crystal & space group & system & functional & remark & result \\
\hline
ZrFeRhGa & F-43m & -0.75% biaxial strain in the (001) plane & DFT (r2SCAN) & - & frequency of the lowest Γ-point optical mode (negative values denote imaginary frequencies) 189.7 1/cm \\
LaCeH$_2$Br$_4$ & No. 187 & - & hybrid DFT (HSE06) & - & calculated band gap E$_g$ 4.2 eV \\
GaTeCl & No. 58 & at 600 K & r2SCAN+rVV10 & - & a-axis κ$_{ph}$ within one 100 nm crystallite 0.92 W m-1 K-1; b-axis κ$_{ph}$ within one 100 nm crystallite 0.30 W m-1 K-1; grain-interior phonon thermal conductivity parallel to c at 100 nm grain size 1.3 W m-1 K-1 \\
Au$_2$PdZn & No. 123 & - & DFT (r2SCAN) & - & E$_f$ -0.2 eV atom⁻¹ \\
TlBe2NpCl8 & R-3 & - & r2SCAN+rVV10 & - & magnetization 0.16 T \\
clinopyroxene MgGeO$_3$ & No. 15 & Fe at the Mg position, site 4e at 0 0.09 0.25 & r2SCAN with HSE06 band edges & - & emission bandwidth at 300 K for hole capture by a center of charge 0 0.61 eV \\
NaAg$_2$CrCl$_6$ & No. 14 & - & r2SCAN+U & - & EFG V$_{zz}$ (Cr) 0.99 ×10²¹ V/m²; EFG asymmetry parameter η at the Cr site 0.62; abs(C$_Q$) for Cr 3.59 MHz; position of the highest-frequency peak in the chromium NQR spectrum 1.91 MHz \\
CdTiSi$_2$O$_7$ & No. 5 & - & DFT-PBEsol & - & median of the energy distribution of optical transitions 8.145 eV \\
BaCu$_2$SnSe$_4$ & No. 152 & - & DFT (r2SCAN) & - & shear modulus G 22 GPa; Young's modulus 58 GPa \\
Hf7N8 & P-1 & (212) surface & the study of adsorption in HSE06+D4 (starting from r2SCAN's structures) & - & energy of adsorption of CO from the D4-corrected HSE06 hybrid functional -1.26 eV \\
SrCd$_2$Sn$_2$ & No. 11 & - & PET-OMat-S (machine-learned potential) & - & frequency of the lowest Γ-point optical mode (negative values denote imaginary frequencies) 21.80 1/cm \\
ferroelectric LiTaO$_3$ & - & W at the Ta position & r2SCAN with HSE06 band edges & - & no. of unpaired electrons for defect charge +1 0.00; no. of unpaired electrons for defect charge 0 1; no. of unpaired electrons for defect charge -1 2; no. of unpaired electrons for defect charge -2 3 \\
Ti$_2$SnN & No. 160 & - & PET-MAD-S 1.6 (machine-learned potential) & without LO-TO splitting & highest optical phonon frequency at Γ 517 1/cm \\
C36H34N2NiO6 & P-1 & - & r2SCAN+rVV10 & - & elastic constant C$_{24}$ -0.5 GPa; elastic constant C$_{25}$ 0.2 GPa; elastic constant C$_{26}$ 3.2 GPa; elastic constant C$_{34}$ 12.6 GPa; elastic constant C$_{35}$ 10.9 GPa; elastic constant C$_{36}$ 6.6 GPa \\
Ba3Au8 & Immm & - & DFT (r2SCAN) & - & real part of the dielectric constant at a wavelength of 633 nm -4.2; ε$_2$ at 633 nm 11 \\
BaSrAg$_3$ & No. 63 & - & DFT (r2SCAN) & - & reflectance (λ = 450 nm) 56 %; reflectance (λ = 550 nm) 58 %; reflectance (λ = 633 nm) 60 %; reflectance (λ = 650 nm) 60 % \\